Calculated properties

We ran r²SCAN on Ga2Ni4Ti3 (P-3m1) and found that its hull distance is 35 meV atom⁻¹, its cohesive energy is 4.76 eV atom⁻¹, its electronic density of states at the Fermi level N(EF) is 0.71 per eV per atom, its γ_band is 15.03 mJ/(mol K²) and its crystal density is 7.44 g/cm³.

When Pd5Sc2Zn (Pbam) is calculated with r²SCAN, the hull distance is 0.0 meV atom⁻¹, the cohesive energy is 4.65 eV atom⁻¹, the electronic density of states at the Fermi level N(EF) is 0.16 per eV per atom, the γ_band is 3.12 mJ/(mol K²) and the crystal density is 9.19 g/cm³.

When HfNi2P2 (P-3m1) is calculated with PBEsol+DMFT, the electronic specific heat coefficient is 11.240 mJ/(mol K²).

When CuO (cupric oxide) (P42/mmc) is calculated with r²SCAN, the CV,m at 50 K is 6.0 J/(mol K), the CV,m at 100 K is 16.4 J/(mol K), the CV,m at 200 K is 31.6 J/(mol K), the CV,m at 298 K is 39.4 J/(mol K), the CV,m at 600 K is 46.8 J/(mol K) and the CV,m at 1000 K is 48.8 J/(mol K). Experiment gives CuO (C2/c) a heat capacity of 42.2 J/(mol K) (298 K, printed as molar C_V).

We ran r²SCAN on Sr2Pt4InGa3 (P-4m2) and found that its hull distance is 12 meV atom⁻¹, its cohesive energy is 4.62 eV atom⁻¹, its electronic density of states at the Fermi level N(EF) is 0.44 per eV per atom, its γ_band is 10.5 mJ/(mol K²), its crystal density is 10.31 g/cm³ and its energy of formation including the spin-orbit interaction is -0.869 eV atom⁻¹.

We ran PBEsol+DMFT on LaNiSiZn (R3m) and found that its electronic specific heat coefficient is 5.404 mJ/(mol K²).

When Ga3ScZr (Cmcm) is calculated with r²SCAN, the hull distance is 46 meV atom⁻¹, the cohesive energy is 4.28 eV atom⁻¹, the electronic density of states at the Fermi level N(EF) is 0.45 per eV per atom, the γ_band is 5.25 mJ/(mol K²) and the crystal density is 6.30 g/cm³.

We ran r2SCAN+rVV10 on K2Se3U (C2/m) and found that its hull distance is 0.0 meV atom⁻¹, its cohesive energy is 4.27 eV atom⁻¹, its electronic density of states at the Fermi level N(EF) is 0.16 per eV per atom, its γ_band is 2.28 mJ/(mol K²), its crystal density is 5.01 g/cm³ and its energy of formation including the spin-orbit interaction is -1.610 eV atom⁻¹.